R-3m Bi3Se4(0001) on Fm-3m HfO2(111) | r2SCAN+rVV10 | d_min (film–substrate) 3.14 angstrom | interface dipole -0.05 eV
TlSbTe2(0001) on Si(111) | r2SCAN+rVV10 | d_min (film–substrate) 2.57 angstrom
Pd7Se4(100) on Ag2ZnSnS4(103) | r2SCAN+rVV10 | d_min (film–substrate) 2.39 angstrom
Im-3m V(110) on Ia-3 La2O3(110) | r2SCAN+rVV10 | d_min (film–substrate) 1.86 angstrom | interface dipole 4.31 eV
CuAl(001) on Sb2Se3(100) | r2SCAN+rVV10 | d_min (film–substrate) 2.38 angstrom | interface dipole -0.08 eV
LaS(100) on PbSe(100) | r2SCAN+rVV10 | d_min (film–substrate) 3.06 angstrom
Fe3Si(111) on MoSe2(0001) | r2SCAN+rVV10 | d_min (film–substrate) 2.44 angstrom | interface dipole -0.43 eV
NbIr3(110) on Bi2O2Se(103) | r2SCAN+rVV10 | d_min (film–substrate) 2.06 angstrom
SiO2(101) (P41212) on ZnGeN2(010) | r2SCAN+rVV10 | d_min (film–substrate) 1.73 angstrom
LaNi2(111) on NiWO4(010) | r2SCAN+rVV10 | d_min (film–substrate) 1.96 angstrom
Zn(0001) on Sr3P2O8(0001) | r2SCAN+rVV10 | d_min (film–substrate) 2.41 angstrom | interface dipole 2.29 eV
ThGe(100) on MgWO4(010) | r2SCAN+rVV10 | d_min (film–substrate) 2.51 angstrom | interface dipole 0.38 eV
P63/mmc Hf2S(0001) on Fd-3m Ge(111) | r2SCAN+rVV10 | d_min (film–substrate) 2.65 angstrom | interface dipole -0.69 eV
P-43m Cu3VSe4(100) on Fd-3m C(100) | r2SCAN+rVV10 | d_min (film–substrate) 1.95 angstrom
AuZn(110) on AgInTe2(110) | r2SCAN+rVV10 | d_min (film–substrate) 2.64 angstrom | interface dipole 0.19 eV
I4/mmm In(101) on P-3m1 La2O3(0001) | r2SCAN+rVV10 | d_min (film–substrate) 2.36 angstrom | interface dipole 0.78 eV